Calculated properties

Compound & Space group & System & Method & Result \\
\hline
tetragonal ordered Sc$_{0.2}$In$_{0.8}$N & I$\bar{4}$m2 & - & GGA-PBEsol & lowest optical-branch frequency at the BZ center (negative for an imaginary mode) 72.43 cm⁻¹; Tr(κ$_{L}$)/3 at 300 K 47.55 W/(m·K); phonon thermal conductivity perpendicular to the c-axis at 300 K 56.87 W/(m·K); average lattice thermal conductivity of the isotopically pure crystal at 300 K 47.85 W/(m·K) \\
orthorhombic ordered Cd$_{0.5}$Hg$_{0.25}$Mg$_{0.25}$S & Pmm2 & - & HSE & lowest optical-branch frequency at the BZ center (negative for an imaginary mode) 35.25 cm⁻¹ \\
tetragonal CoAgCuBr$_{4}$ & I$\bar{4}$ & - & GGA-PBEsol & lowest optical-branch frequency at the BZ center (negative for an imaginary mode) 35.69 cm⁻¹ \\
delafossite CuGaO2 & R-3m & -0.8% uniaxial strain along [0001] & GGA-PBEsol & lowest optical-branch frequency at the BZ center (negative for an imaginary mode) 130.6 cm⁻¹; mean high-frequency relative permittivity 5.903; long-wavelength refractive index n$_{∞}$ averaged over polarisation directions 2.429; linear birefringence (e-ray index minus o-ray index) -0.299 \\
cubic AgPd$_{2}$Sb & Fm$\bar{3}$m & - & GAM & lowest optical-branch frequency at the BZ center (negative for an imaginary mode) 121.5 cm⁻¹ \\
L21 SnPd$_{2}$Y & - & - & HSE & lowest optical-branch frequency at the BZ center (negative for an imaginary mode) 55.77 cm⁻¹ \\
orthorhombic Be$_{3}$CdS$_{3}$Se & Pmm2 & -3% [100] uniaxial strain & GGA-PBEsol & lowest optical-branch frequency at the BZ center (negative for an imaginary mode) 65.66 cm⁻¹ \\
Sn2Ge5C & Cmm2 & +1.6% biaxial strain in the (100) plane, other dimensions held & r²SCAN & lowest optical-branch frequency at the BZ center (negative for an imaginary mode) 70.07 cm⁻¹ \\
tetragonal Al$_{4}$Cr$_{5}$Si & P4/mmm & - & r²SCAN & lowest optical-branch frequency at the BZ center (negative for an imaginary mode) 76.73 cm⁻¹ \\
rhombohedral Ba$_{3}$SeO$_{6}$ & R$\bar{3}$ & - & PET-OMat-S+D3(BJ) (machine-learned potential) & lowest optical-branch frequency at the BZ center (negative for an imaginary mode) 68.84 cm⁻¹; Tr(κ$_{L}$)/3 at 300 K 0.967 W/(m·K); phonon thermal conductivity perpendicular to the c-axis at 300 K 0.989 W/(m·K); phonon thermal conductivity along the c-axis at 300 K 0.925 W/(m·K); average lattice thermal conductivity of the isotopically pure crystal at 300 K 0.971 W/(m·K) \\
BaYCu2Ge2 & P-3m1 & - & GGA-PBEsol & lowest optical-branch frequency at the BZ center (negative for an imaginary mode) 67.82 cm⁻¹ \\
tetragonal PtRh$_{2}$ScB & P4/mmm & - & WC & lowest optical-branch frequency at the BZ center (negative for an imaginary mode) 91.76 cm⁻¹ \\
Ta4AuC2Sb & P-6m2 & - & PET-MAD-S 1.6 (machine-learned potential) & lowest optical-branch frequency at the BZ center (negative for an imaginary mode) 40.67 cm⁻¹ \\
tetragonal ordered SrCuGe$_{0.5}$Si$_{0.5}$ & P4mm & - & PET-OMat-S (machine-learned potential) & lowest optical-branch frequency at the BZ center (negative for an imaginary mode) 65.16 cm⁻¹ \\
monoclinic GaV$_{3}$O$_{8}$ & Cm & -1.2% [010] uniaxial strain & SevenNet-l3i5 (machine-learned potential) & lowest optical-branch frequency at the BZ center (negative for an imaginary mode) 95.01 cm⁻¹ \\
In2CuGa3O6 & C2/m & +3% biaxial strain in the (001) plane & MACE-MPA-0 (machine-learned potential) & lowest optical-branch frequency at the BZ center (negative for an imaginary mode) 36.67 cm⁻¹ \\